{"formula": "V4S9Br4", "sg": "#129", "xc": "r²SCAN+rVV10", "remark": "without LO-TO splitting", "top optical phonon [cm-1]": 581}
{"formula": "CrTe2", "sg": "#12", "xc": "r²SCAN+rVV10", "nearest neighbours (Cr–Te) [Å]": 2.68}
{"formula": "amorphous Ta0.37Hf0.35Ge0.22W0.06O2.245", "xc": "r²SCAN+rVV10", "remark": "a learned potential made the glass", "harmonic heat capacity (100 K) [J/(g K)]": 0.134, "harmonic heat capacity (150 K) [J/(g K)]": 0.195, "harmonic heat capacity (200 K) [J/(g K)]": 0.243, "harmonic heat capacity (250 K) [J/(g K)]": 0.280, "harmonic heat capacity (300 K) [J/(g K)]": 0.308, "harmonic heat capacity (400 K) [J/(g K)]": 0.345}
{"formula": "RbBi2VO6", "sg": "#9", "xc": "r²SCAN+rVV10", "calculated least direct gap [eV]": 3.14}
{"formula": "GaVO3", "sg": "#63", "case": "temperature: 300 K", "xc": "r²SCAN+U", "median free path (heat carriers) [nm]": 35, "median speed (heat carriers) [km/s]": 4.0, "median lifetime (heat carriers) [ps]": 7.9}
{"formula": "Ca2CoC", "sg": "#122", "xc": "DFT-r2SCAN", "remark": "With all its spins parallel, the crystal lies 90 meV per spin above this order in r2SCAN, which is far less than in the model. So its spins don't follow the model, and none of these values can be relied on", "Curie Weiss temperature [K]": -698}
{"formula": "Sr7Mn4O15", "sg": "#14", "case": "temperature: 300 K", "xc": "r²SCAN+U", "frequency below which heat is carried in 100 nm grains (50%) [cm-1]": 58, "frequency below which heat is carried in 100 nm grains (90%) [cm-1]": 394}
{"formula": "ZnMn2O8", "sg": "#147", "xc": "r²SCAN+rVV10", "gap slope with pressure [meV/GPa]": -63.1, "calculated gap slope with log volume [eV]": 1.56, "calculated least direct gap slope with log volume [eV]": 1.43, "hydrostatic bulk modulus [GPa]": 24.8}
{"formula": "Na2SiS3", "sg": "#36", "xc": "DFT-PBEsol", "remark": "doubtful", "mean electron mass [m_e]": 0.78}
{"formula": "InAl7N8", "sg": "#8", "xc": "DFT-r2SCAN", "elastic constant (C11) [GPa]": 368, "elastic constant (C12) [GPa]": 104, "elastic constant (C13) [GPa]": 107, "elastic constant (C22) [GPa]": 367, "elastic constant (C23) [GPa]": 132, "elastic constant (C33) [GPa]": 373}
{"formula": "Rh2ZnNiBi8", "sg": "#139", "xc": "PET-OMat-S (machine-learned potential)", "elastic constant C44 [GPa]": 8.01, "Poisson's ratio (Hill average)": 0.387, "longitudinal speed of sound in a polycrystal [km/s]": 2.820, "transverse speed of sound in a polycrystal [km/s]": 1.212, "elastic Debye temperature [K]": 137.2}
{"formula": "AgCu4(AsO4)3", "sg": "C2/c", "xc": "DFT-r2SCAN", "vibrational free energy (50 K) [meV/atom]": 68, "vibrational free energy (100 K) [meV/atom]": 65, "vibrational free energy (200 K) [meV/atom]": 54, "vibrational free energy (298 K) [meV/atom]": 35, "vibrational free energy (600 K) [meV/atom]": -58, "vibrational free energy (1000 K) [meV/atom]": -236}